Simulation summary

PBEsol+D3(BJ) predicts that monoclinic Hg1 Te2 Zn1 (C2/m) has a volume of the conventional unit cell (16 atoms) of 441.9 Å³.

r2SCAN meta-GGA predicts that hexagonal Ni1 Sn2 Zr6 (P-62m) has a unit cell volume (9 atoms) of 193.7 Å³.

PET-OMat-S (machine-learned potential) gives orthorhombic Al7 Co2 Cu2 Ni3 (Amm2) a volume of the conventional unit cell (28 atoms) of 342.1 Å³.

r2SCAN meta-GGA gives TiZr2N3 (I4/mmm) a conventional cell volume of 136.2 Å³, a number of atoms in the cell of 12 and a volume per atom of 11.35 Å³.

DFT (PBEsol) gives rhombohedral Cr4 V3 (R3m) a unit cell volume (hexagonal axes) of 247.8 Å³ and a number of formula units Z of 3.

BEEF-vdW gives rhombohedral Au2 Cu1 Sb4 (R-3m) a cell volume (hexagonal axes, Z = 3) of 515.4 Å³.

r2SCAN meta-GGA predicts that orthorhombic As3 Bi1 La4 O4 Ti2 Zn2 (Fmm2) has a volume of the conventional unit cell of 1284 Å³, a number of formula units Z of 4 and a volume per atom of 20.06 Å³.

r2SCAN+rVV10 predicts that hexagonal Bi1 In1 Pt2 (P-6m2) has a unit cell volume of 85.00 Å³ and a number of formula units Z of 1.

r2SCAN+U gives Cs3SrV2F9 (P-3m1) a cell volume (Z = 1) of 259.8 Å³.

r2SCAN+rVV10 predicts that orthorhombic In1 P1 S2 Zn2 (Cmc2<sub>1</sub>) has a unit cell volume (Z = 4) of 512.6 Å³ and a volume per atom of 21.36 Å³.

r2SCAN+rVV10 gives Rb3Ce2NdSe6 (C2/m) a unit cell volume of 784.3 Å³ and a number of formula units Z of 2.

r2SCAN meta-GGA gives Ba2CaTa2O8 (R-3m) a volume of the conventional unit cell (hexagonal axes) of 651.2 Å³ and a number of atoms in the cell of 39.

r2SCAN meta-GGA gives orthorhombic Br5 Cd2 Li5 Mg2 Te5 Zn1 (Pmm2) a conventional cell volume of 593.6 Å³ and a number of formula units Z of 1.

PBE+D3(BJ) gives rhombohedral Cd1 Te2 Zn1 (R3m) a cell volume V (hexagonal axes) of 374.8 Å³ and a number of atoms in the cell of 12.

r2SCAN+rVV10 gives rhombohedral K4 Ni1 P2 (R-3m) a volume of the unit cell (hexagonal axes, Z = 3) of 676.0 Å³.

DFT (PBEsol) predicts that BaSrB2S5 (P1) has a unit cell volume (Z = 1) of 233.1 Å³.

r2SCAN meta-GGA gives monoclinic Be1 Se1 Te3 Zn3 (Cm) a unit cell volume (16 atoms) of 409.2 Å³.

GFN1-xTB (tight binding) gives Zr2WReS8 (Pmm2) (remark: doubtful: it relaxed to a cell whose proportions differ from the given one's by over 8%) a volume of the conventional unit cell of 225.8 Å³, a number of atoms in the cell of 12 and a volume per atom of 18.82 Å³.

r2SCAN+U predicts that tetragonal O4 V1 W1 (P-42<sub>1</sub>m) has a unit cell volume (Z = 2) of 131.3 Å³.

r2SCAN+rVV10 predicts that monoclinic FeC<sub>6</sub>N<sub>6</sub>H<sub>4</sub> (P2<sub>1</sub>/c) has a volume of the unit cell of 442.0 Å³ and a number of formula units Z of 2.

DFT (PBEsol) gives Zr2VSi2Ge (Cmmm) a unit cell volume (Z = 2) of 193.4 Å³ and a volume per atom of 16.12 Å³.

TM gives tetragonal Hg1 Te5 Zn4 (I-4m2) a cell volume V of 581.6 Å³ and a number of formula units Z of 2.

EAM (force field) predicts that cubic Ag3 Ti1 (Pm-3m) has a unit-cell volume of 69.18 Å³ and a number of formula units Z of 1.

DFT-LDA gives Se2F (C2/m) a volume of the conventional unit cell of 213.8 Å³ and a number of formula units Z of 4.

r2SCAN meta-GGA predicts that Be2MgZn5S8 (Amm2) has a conventional cell volume (32 atoms) of 591.4 Å³.

r2SCAN+rVV10 predicts that rhombohedral Cs5 In1 Pb8 (R-3m) has a conventional cell volume (hexagonal axes, Z = 3) of 1789 Å³.

DFT (PBEsol) predicts that orthorhombic Al2 Mn1 Y1 (Cmcm) has a unit-cell volume (Z = 4) of 292.3 Å³.

DFT (PBEsol) predicts that orthorhombic Cd1 Mg1 Se2 (Pmn2<sub>1</sub>) has a volume of the conventional unit cell (8 atoms) of 217.2 Å³.

DFT (PBEsol) predicts that tetragonal Fe3 Ni1 Pt4 (I4/mmm) has a unit cell volume (16 atoms) of 212.5 Å³ and a volume per atom of 13.28 Å³.

r2SCAN meta-GGA gives tetragonal Cu2 Rh1 Sc1 (P4) a conventional cell volume of 1151 Å³ and a number of formula units Z of 20.

r2SCAN+U+rVV10 gives trigonal Br6 K1 V1 Y1 (P-31c) a cell volume (18 atoms) of 594.9 Å³ and a volume per atom of 33.05 Å³.

r2SCANh predicts that monoclinic N6 Pb2 Sr7 Ta2 (C2) has a volume of the unit cell (34 atoms) of 804.1 Å³.